Simulation summary

Formula	Symmetry	Theory	Result
hexagonal TiPtIn	P6_3/mmc	LAK	unit cell volume (Z = 2) 108.7 Å³
monoclinic HgTe6	C2	r2SCAN+rVV10	cell volume V (14 atoms) 466.6 Å³
rhombohedral Cd2MnPuO6	R-3	r2SCAN+U	unit-cell volume (hexagonal axes, 30 atoms) 378.6 Å³
cubic cadmium polonide	F-43m	r2SCAN	volume of the unit cell 307.3 Å³; number of formula units Z 4
cubic Hf2RuPd	Fm-3m	PBEsol	unit cell volume (Z = 4) 272.6 Å³
monoclinic ZrPtSSe3	Pm	PET-OMAD-S+D3(BJ) (machine-learned potential)	unit cell volume 119.6 Å³; number of atoms in the cell 6
orthorhombic Li2La2Ge3	Cmcm	r2SCAN+rVV10	cell volume V (Z = 4) 602.0 Å³
RuPt6Ni	P4/mmm	SOGGA	conventional cell volume (Z = 1) 112.8 Å³